When orthorhombic calcium indium arsenide (Ca3InAs3) (Pnma) is calculated with r2SCAN+rVV10, the theoretical minimum vertical gap between the valence and conduction bands is 1.09 eV.

We ran r2SCAN meta-GGA on cubic Zr-Co-Sn compound ZrCo4Sn (F-43m) and found that its Fermi-level density of states g(EF) in the presence of SOC is 1.09 per eV per atom.